Calculated properties

Compound  Space group  Case  Method  Remark  Result
Mg5Ga2  Ibam  -  DFT (LDA)  -  density 3.21 g/cm³; energy above competing phases -10 meV/atom; states at Fermi level 0.36 per eV per atom
W2SeS3  P63/mmc  -  DFT-HSE06  -  calculated least direct gap 1.98 eV; calculated band gap with spin-orbit coupling 1.43 eV
SnSeHBr  R3m  -  r2SCAN+D3(BJ)  -  density of states within about 0.2 eV of the Fermi level 0.418 states/eV per atom; mean Fermi velocity 3.012 10⁵ m/s
RhMgF6  C2/m  -  r2SCAN+rVV10 shifted to the HSE06 gap  -  refractive index at long wavelengths 1.76; electronic permittivity 3.08; refractive index at 589 nm 2.20; birefringence at long wavelengths 0.213; birefringence at 589 nm 0.909; onset of direct absorption at 1 per μm 2.19 eV
AuAg3La4  Pm  -  DFT-r2SCAN  -  plasma frequency 2.32 eV; rms Fermi velocity 3.11 ×10⁵ m/s; resistivity times mean free path 31.0 ×10⁻¹⁶ Ω m²; lowest plasma frequency 2.17 eV; highest plasma frequency 2.43 eV; resistivity times mean free path along best axis 29.2 ×10⁻¹⁶ Ω m²
AlInZnTeSe3  P1  -  r2SCAN+SOC  -  undoped Seebeck coefficient (best conducting, 900 K) -84 μV/K; undoped Seebeck coefficient (second, 900 K) -863 μV/K; undoped Seebeck coefficient (third, 900 K) -625 μV/K
Rh2ZnTe4  Fd-3m  -  r2SCAN+rVV10  -  volume 24.9 Å³/atom
SrN2H6Br2  C2/m  -  r2SCAN+rVV10  -  nearest neighbours (N–H) 1.02 Å; nearest neighbours (H–Br) 2.59 Å; nearest neighbours (Sr–N) 2.64 Å
ZnPdRhSc  F-43m  -  DFT-r2SCAN  -  states at the Fermi level 0.45 per eV per atom
CaZnO2  Pna21  -  DFT-r2SCAN  signs depend on the cell's orientation  ions' part of the Pockels coefficient (r33) -0.11 pm/V; ions' part of the Pockels coefficient (r13) 0.89 pm/V; ions' part of the Pockels coefficient (r23) 0.39 pm/V; ions' part of the Pockels coefficient (r51) 0.24 pm/V; ions' part of the Pockels coefficient (r42) 0.12 pm/V
In2Ba4Te2Se5  P4/mbm  fluorine substituting for tellurium, defect formation energy minimized over growth conditions  r2SCAN+rVV10 with HSE06 band edges  -  formation energy with Fermi level at valence band top (charge +1) 0.63 eV; formation energy with Fermi level at valence band top (charge -1) 3.14 eV; formation energy with Fermi level at valence band top (charge -2) 5.35 eV; formation energy with Fermi level at valence band top (charge -3) 7.64 eV
Zn6Au2Y  P4/mmm  -  DFT-r2SCAN  -  electrons per atom (filled shells, Y 4d) 2.2; band centre from the Fermi level (filled shells, Y 4d) -2.75 eV; electrons per atom (filled shells, Au 5d) 9.7; band centre from the Fermi level (filled shells, Au 5d) -5.17 eV; electrons per atom (filled shells, Zn 3d) 10; band centre from the Fermi level (filled shells, Zn 3d) -7.76 eV
Ni3MoTi4  P4/mmm  -  DFT-r2SCAN  -  shear modulus 44.6 GPa; Young's modulus 123 GPa
C8H26Al2N4  P-1  -  mBEEF  -  calculated smallest direct gap 4.698 eV
Lu2MoO6  P321  -  r2SCANh  -  calculated least direct gap 3.57 eV; density 7.88 g/cm³; energy above competing phases 44 meV/atom
MgSr4Se5  R-3m  -  DFT-r2SCAN  -  volume 28.6 Å³/atom